Simulation summary

According to r2SCAN+rVV10 with HSE06 band edges, v_O in Se2O5 (space group P21/c) (Wyck. 4e, frac. coords [0.21, 0.61, 0.88]) (remark: From another starting structure this defect rearranged the whole cell, so a lower form exists, its energies are upper limits, and its levels may be wrong) has a trap level Et − Ev (2−/0) of 2.74 eV and a trap depth Ec − Et (2−/0) of 1.94 eV.
According to r2SCAN with HSE06 band edges, N_Se in AlZn2CuSe4 (space group I-42m) (remark: further charges may be stable) has an acceptor ionization energy (1−/0) of 0.43 eV and a trap depth Ec − Et (1−/0) of 1.81 eV.
At the r2SCAN meta-GGA level, P_C–H_i in 4H-SiC shows a trap level Et − Ev (0/2+) of 0.73 eV.
According to HSE06 hybrid DFT, Nb_Hf in Hf2TeS6 (space group C2/m) has a trap level Et − Ev (0/1+) of 1.02 eV, a donor ionization energy (0/1+) of 0.73 eV, an acceptor ionization energy (1−/0) of 1.44 eV and a trap depth Ec − Et (1−/0) of 0.32 eV.
According to DD-RSH-CAM, v_Sb in LaSbS2Br2 (space group P21/c) (Wyck. 4e, frac. coords [0.23, 0.66, 0.95]) has a trap level Et − Ev (1−/1+) of 1.28 eV, a trap depth Ec − Et (1−/1+) of 2.21 eV, a trap level Et − Ev (3−/1−) of 2.72 eV and a trap depth Ec − Et (3−/1−) of 0.77 eV.
According to HSE06 hybrid DFT, F_Se in Mg2TeSe (space group I-42d) has a trap level Et − Ev (0/1+) of 2.46 eV, a donor ionization energy (0/1+) of 0.81 eV, an acceptor ionization energy (1−/0) of 2.59 eV and a trap depth Ec − Et (1−/0) of 0.68 eV.
At the r2SCAN with HSE06 band edges level, v_Ge in B20 RuGe shows an acceptor ionization energy (1−/0) of 0.25 eV, a trap depth Ec − Et (1−/0) of 0.36 eV, a trap level Et − Ev (2−/1−) of 0.42 eV and a trap depth Ec − Et (2−/1−) of 0.19 eV.
According to PBE0, C_Si–Ge_Si in beta-Si3N4 has a trap level Et − Ev (0/1+) of 0.93 eV, an acceptor ionization energy (1−/0) of 4.52 eV and a trap level Et − Ev (2−/1−) of 4.57 eV.
At the HSE06 hybrid DFT level, H_i in PmPr2Cs3S6 (space group C2/m) (remark: 4f levels left out) shows a trap level Et − Ev (1−/1+) of 2.14 eV and a trap depth Ec − Et (1−/1+) of 0.87 eV.
At the r2SCAN with HSE06 band edges level, In_Cd in Cd5OS4 (space group I-4m2) (Wyck. 4e, frac. coords [0, 0, 0.22]) (remark: further charges may be stable) shows a trap level Et − Ev (0/1+) of 1.72 eV and a donor ionization energy (0/1+) of 0.02 eV.
At the DD-RSH-CAM level, v_O in TiSrO3 (space group P4mm) (Wyck. 1b, frac. coords. 0.5 0.5 0.02) (remark: further charges may be stable; By its imaginary polar vibration the perfect crystal would distort at 0 K, and these numbers are for the undistorted form) shows a trap level Et − Ev (1+/2+) of 4.32 eV, a trap depth Ec − Et (1+/2+) of 0.00 eV, a trap level Et − Ev (0/1+) of 4.32 eV and a donor ionization energy (0/1+) of 0.00 eV.
According to HSE06 hybrid DFT, F_O in Zn3CdO4 (space group Pmn21) (2a (0, 0.8, 0.13)) (remark: further charges may be stable) has a trap level Et − Ev (0/1+) of 1.96 eV and a donor ionization energy (0/1+) of 0.02 eV.
At the r2SCAN with HSE06 band edges level, Si on S's site in Ag2BeSiS4 (space group I-4) (remark: further charges may be stable) shows a trap level Et − Ev (1+/4+) of 0.10 eV, a trap depth Ec − Et (1+/4+) of 3.28 eV, a trap level Et − Ev (0/1+) of 0.93 eV, a donor ionization energy (0/1+) of 2.45 eV, an acceptor ionization energy (1−/0) of 1.79 eV and a trap depth Ec − Et (1−/0) of 1.59 eV.
According to HSE06 hybrid DFT, Mn on Al's site in Ca3Al2Si3O12 (space group Ia-3d) has a trap level Et − Ev (0/1+) of 2.14 eV, a donor ionization energy (0/1+) of 4.92 eV, an acceptor ionization energy (1−/0) of 3.57 eV and a trap depth Ec − Et (1−/0) of 3.49 eV.
According to r2SCAN with HSE06 band edges, v_O in Mg2SeO3F2 (space group Pnma) (Wyckoff 4c, x = 0.16, y = 0.25, z = 0.1) (remark: further charges may be stable) has a trap level Et − Ev (1+/2+) of 1.83 eV, a trap depth Ec − Et (1+/2+) of 4.98 eV, a trap level Et − Ev (0/1+) of 2.60 eV and a donor ionization energy (0/1+) of 4.20 eV.
At the HSE06 hybrid DFT level, v_In in InAgTeS (space group Cc) (remark: further charges may be stable) shows a trap level Et − Ev (1−/1+) of 0.49 eV, a trap depth Ec − Et (1−/1+) of 0.66 eV, a trap level Et − Ev (2−/1−) of 0.95 eV and a trap depth Ec − Et (2−/1−) of 0.20 eV.
At the HSE06 hybrid DFT level, Hf_i in Hf2CN4 (space group P-3m1) shows a trap level Et − Ev (2−/1−) of 3.11 eV and a trap depth Ec − Et (2−/1−) of 0.44 eV.
According to r2SCAN with HSE06 band edges, Ga vacancy in Ag2InGaO4 (space group P-3m1) (remark: further charges may be stable) has a trap level Et − Ev (1−/1+) of 0.48 eV, a trap depth Ec − Et (1−/1+) of 1.27 eV, a trap level Et − Ev (3−/2−) of 1.28 eV and a trap depth Ec − Et (3−/2−) of 0.47 eV.
At the DD-RSH-CAM level, Ag vacancy in Ag2ZnIn2S5 (space group Cm) (site 2a at 0.21 0 0.21) (remark: further charges may be stable) shows a trap level Et − Ev (1−/1+) of 0.14 eV and a trap depth Ec − Et (1−/1+) of 1.56 eV.
At the r2SCAN with HSE06 band edges level, Sb on S's site in Ag5SbS4 (space group Cmc21) (site 4a at 0 0.48 0.97) shows a trap level Et − Ev (0/1+) of 0.19 eV, a donor ionization energy (0/1+) of 1.37 eV, an acceptor ionization energy (1−/0) of 0.40 eV and a trap depth Ec − Et (1−/0) of 1.16 eV.
According to DD-RSH-CAM, H_i in Al2SiTe (space group I-42d) has a trap level Et − Ev (1−/1+) of 0.87 eV and a trap depth Ec − Et (1−/1+) of 0.78 eV.
According to DD-RSH-CAM, O vacancy in CaSe2O5 (space group Pbca) (site 8c at 0.24 0.13 0.77) has a trap level Et − Ev (1+/2+) of 2.48 eV, a trap depth Ec − Et (1+/2+) of 4.11 eV, a trap level Et − Ev (0/1+) of 2.59 eV and a donor ionization energy (0/1+) of 4.00 eV.
According to HSE06 hybrid DFT, P_C in LiB13C2 (space group Imma) has a trap level Et − Ev (0/1+) of 1.36 eV, a donor ionization energy (0/1+) of 2.03 eV, an acceptor ionization energy (1−/0) of 1.55 eV and a trap depth Ec − Et (1−/0) of 1.85 eV.
According to r2SCAN with HSE06 band edges, N on S's site in Cu2CdSiS4 (space group Pmn21) (site 2a at 0 0.71 0.34) (remark: further charges may be stable) has an acceptor ionization energy (1−/0) of 0.65 eV and a trap depth Ec − Et (1−/0) of 1.68 eV.
At the r2SCAN with HSE06 band edges level, Li_i in CsNO2 (space group P3121) shows a trap level Et − Ev (0/1+) of 2.85 eV and a donor ionization energy (0/1+) of 1.44 eV.
At the HSE06 hybrid DFT level, Nb_Ti in Ti3Pb2O8 (space group C2/m) (Wyckoff position 4h (0, 0.26, 0.5)) (remark: further charges may be stable) shows a trap level Et − Ev (0/1+) of 2.29 eV and a donor ionization energy (0/1+) of 0.52 eV.
At the r2SCAN with HSE06 band edges level, v_O in Zn2Li3SbO6 (space group C2/m) (Wyckoff site 4i, x = 0.26, y = 0, z = 0.73) (remark: further charges may be stable) shows a trap level Et − Ev (1+/2+) of 2.25 eV, a trap depth Ec − Et (1+/2+) of 2.29 eV, a trap level Et − Ev (0/1+) of 2.32 eV and a donor ionization energy (0/1+) of 2.23 eV.
At the HSE06 hybrid DFT level, N_S in AlCdSbS (space group R3m) shows an acceptor ionization energy (1−/0) of 0.05 eV and a trap depth Ec − Et (1−/0) of 0.99 eV.
According to r2SCAN meta-GGA, v_Ca–F_i in cubic CaF2 (remark: v_Ca–F_i(-3) may not be converged) has a trap level Et − Ev (3−/2−) of 2.21 eV.
At the PBE0 level, Ge_Al–v_N in wurtzite AlN (remark: Ge_Al–v_N(-4) may not be converged; a lower state of Ge_Al–v_N(-3) may be missing) shows a trap level Et − Ev (4−/3−) of 5.78 eV.
According to r2SCAN with HSE06 band edges, O_Te in RuAsTe (space group P21/c) (remark: further charges may be stable) has a trap level Et − Ev (0/2+) of 0.18 eV, a trap depth Ec − Et (0/2+) of 1.45 eV, an acceptor ionization energy (1−/0) of 1.35 eV and a trap depth Ec − Et (1−/0) of 0.29 eV.
According to HSE06 hybrid DFT, Li on Ca's site in CaAl4O7 (space group C2/c) has an acceptor ionization energy (1−/0) of 0.72 eV and a trap depth Ec − Et (1−/0) of 5.11 eV.